Computed values

Ba2CuS3 [Immm] was studied in optB88-vdW, where its cell volume per atom equals 27 Å3/atom. Within r²SCAN+U, Cs2RbTiF6 [P-1] is found to have a magnetisation μ_0M of 0.058 T.